Calculated properties

compound & space group & functional & remark & result \\
\hline
LiNdGe & P-62m & r2SCAN with spin–orbit coupling & The undoped crystal's own electrons and holes change the coefficient by 10 μV/K or more up to 10²⁰ per cm³ at 300 K, up to 10²⁰ at 600 K and up to 10²¹ at 900 K, and the second set's often at heavier doping and lower temperature too. Those values, of which some even have their sign reversed, hang on the overlap, and on giving electrons and holes the same relaxation time. r2SCAN can close a real gap. In the DFT code and without spin-orbit coupling, HSE06 gives these bands no gap & Sa (undoped, 300 K) -23 uV/K; Sa (undoped, 600 K) -15 uV/K; Sa (undoped, 900 K) -3 uV/K; intrinsic Seebeck coefficient along the c axis at 300 K -65 uV/K; intrinsic Seebeck coefficient along the c axis at 600 K -52 uV/K; intrinsic Seebeck coefficient along the c axis at 900 K -40 uV/K \\
Bi2NiO5 & P-1 & r2SCAN+U+rVV10 & - & maximum on-site magnetic moment 1.67 Bohr magnetons; magnetization 0.00 T; energy of the lowest non-ferromagnetic order relative to the ferromagnetic state -1 meV per magnetic atom \\